Computed values

PET-OMat-S (machine-learned potential) predicts that V2Pd3 (space group #139) has a bulk modulus of 177 GPa. r2SCAN+U shifted to the HSE06 gap gives Sr5Ti5O13 (space group #2) a long-wavelength limit of the optical refractive index n_∞ of 2.56, an electronic part of the relative permittivity (ε_el) of 6.55, a n at 589 nm of 2.37, a long-wavelength birefringence of 0.476, an optical birefringence at 589 nm of 0.351 and a direct-transition absorption onset at α = 1 × 10⁴ cm⁻¹ of 1.00 eV. HSE06+D3(BJ) predicts that Hg2TeSe (space group Pmn21) has a ΔH_f of -0.19 eV/atom. PBEsol+DMFT predicts that Y2TiIrSi2 (space group P-4m2) has a largest paramagnetic-state d-shell local moment at long times of 0.184 μB, a highest instantaneous on-site magnetic moment of the d electrons of 1.592 μB and a m*/m_band of 1.046. r2SCAN meta-GGA predicts that PaMo2O8 (space group #8) has a calculated E_g (direct) of 0.66 eV and a calculated energy gap including spin-orbit interaction of 0.53 eV. r2SCAN meta-GGA predicts that Ca2Rh5ZnAs2 (space group #127) has an optical absorption per unit volume of a small spherical particle in water between 400 and 700 nm of 19 μm²/μm³ and an optical absorption per unit volume of a small spherical particle in water between 700 and 1350 nm of 5.1 μm²/μm³. r2SCAN meta-GGA predicts that Y5Sc4 (space group #139) has a mean Bader charge on scandium atoms of 0.10 e. optB88-vdW gives antiperovskite Sr3SnO (space group #221) (remark: doubtful: the result may have an error that comes from the set-up or the analysis) a softest optical mode frequency at q = 0 (negative if unstable) of 78.58 cm^-1. r2SCAN+rVV10 predicts that Tl2ScNpS4 (space group #10) has a m*_DOS (electrons) of 1.2 m₀, an effective DOS N_c (T = 300 K) of 3.1e+19 cm⁻³, a gap to the next-higher conduction band in the same spin channel of 0.07 eV, a hole effective mass of 0.61 m₀, a m*_DOS,h of 1.7 m₀ and an effective density of states in the valence band at 300 K of 5.7e+19 cm⁻³. HSE06 hybrid DFT predicts that Sr7CaCo4Fe4O24 (space group R3m) has a calculated bandgap E_g for a single spin orientation of 0.78 eV. r2SCAN+rVV10 predicts that amorphous 68.4TiO2-31.6Ga2O3 (mol%) (remark: a learned potential made the glass; this method failed its lab check; its conductivities tend to be low) has a κ_AF at 600 K of 1.21 W/mK. r2SCAN meta-GGA gives Gd2VO4(PO4) (space group I-4m2) an energy above the convex hull of 6 meV per atom, a cohesive energy of 6.48 eV/atom and a volumetric mass density of 5.53 g/cm^3. r2SCAN meta-GGA predicts that Sr4PaNp3N8 (space group #166) has a cell volume per atom of 16.8 Å³/atom. r2SCAN meta-GGA predicts that ScHfAu2 (space group #123) has a reflectance trough wavelength of 390 nm and a reflectance at the dip of 29 %. r2SCAN+rVV10 gives TiSCl (space group #59) a shear modulus of 27 GPa and an elastic modulus of 64 GPa. r2SCAN+U gives Rb2CeNb2O7 (space group #63) a first-neighbor distance r(Nb–O) of 1.84 Å, a first-neighbor distance r(Ce–O) of 2.48 Å and a first-neighbor distance r(Rb–O) of 2.81 Å. r2SCAN+rVV10 predicts that La2IrBr (space group R-3m) has an unsigned quadrupole coupling constant (QCC) of Br of 15.4 MHz and a highest pure quadrupole resonance frequency of bromine of 7.69 MHz. r2SCAN+rVV10 gives Tl2PtCl6 (space group #225) a mean Bader charge on thallium atoms of 0.79 e, a mean Bader charge on platinum atoms of 1.07 e and a mean Bader charge on chlorine atoms of -0.44 e. r2SCAN with HSE06 band edges predicts that a vacancy on the Se sublattice in GaPSeS3 (space group #1) has a trap level E_t − E_v (−2/−1) of 2.30 eV and a trap depth E_c − E_t (−2/−1) of 0.83 eV. r2SCAN+U predicts that NiZr2O5 (space group #2) has a volumetric mass density of 5.91 g/cm^3 and an energy above the convex hull of competing phases of 62 meV per atom. r2SCAN's bands fitted to HSE06's (with spin-orbit coupling) predicts that ordered MgTe0.5Se0.5 (space group #160) has a SOC-included HSE06 gap of the input bands of 2.32 eV. r2SCAN meta-GGA gives CsTl2NbF8 (space group #10) a first-neighbor distance r(Nb–F) of 1.89 Å, a first-neighbor distance r(Tl–F) of 2.44 Å and a first-neighbor distance r(Cs–F) of 3.00 Å. r2SCAN with HSE06 band edges gives the YB2/BAs (001) interface (remark: this method failed its lab check) an n-type Schottky barrier height of 1.30 eV and a p-type Schottky barrier height of 0.46 eV. r2SCAN+rVV10 gives Fd-3m C(100) on Cmc21 Cs2Se3(010) a work of separation (WoS) of 0.349 J/m^2, a shortest film–substrate distance of 3.21 Å and an interface dipole of 1.57 eV.